Computed values

compound, space group, theory, result
Sc8FeCu2, "C2/m, No. 12", GGA-PBEsol, unit cell volume 422.7 Å³; number of formula units Z 2; volume per atom 19.21 Å³
Tl2W2O7, "P2_1/c, No. 14", r²SCAN, unit cell volume (Z = 2) 338.8 Å³
CdCrF5, C2/c, PBE+U, unit cell volume (Z = 4) 412.2 Å³
L12 AuCu3, Pm-3m, GGA-PBE, unit cell volume (4 atoms) 54.14 Å³
WTe2, "P-6m2, No. 187", rev-vdW-DF2, unit cell volume 246.4 Å³; number of atoms in the cell 9
In3GaPSbAs2, "Pm, No. 6", r²SCAN, unit cell volume 222.6 Å³; number of formula units Z 1
TaWMo2S8, "Cm, No. 8", r²SCAN+D3(BJ), unit cell volume 437.2 Å³; number of atoms in the cell 24
MnP-type PdGe, "Pnma, No. 62", GGA-PBE, unit cell volume 132.7 Å³; number of formula units Z 4
ZnHfTa2O8, C2/c, HSE, unit cell volume (48 atoms) 556.8 Å³
Fe3AlGe, "R-3m, No. 166", GGA-PBEsol, unit cell volume (hexagonal axes) 384.0 Å³; number of formula units Z 6
NiAs-type TiSb, -, revTPSS, unit cell volume 87.20 Å³; number of atoms in the cell 4; volume per atom 21.80 Å³
WSeO6, "Pmm2, No. 25", GGA-PBEsol, unit cell volume (8 atoms) 107.2 Å³; volume per atom 13.40 Å³
Ge2MoO6, "P2_1/c, No. 14", r²SCAN+U, unit cell volume (18 atoms) 178.6 Å³
orthorhombic CoSb2, -, GGA-PBEsol, unit cell volume 117.5 Å³; number of formula units Z 2
MoRe, "Cmmm, No. 65", PET-OMAD-S (machine-learned potential), unit cell volume (Z = 2) 59.92 Å³
Na3Fe2O6, "C2/m, No. 12", r²SCAN, unit cell volume (22 atoms) 240.0 Å³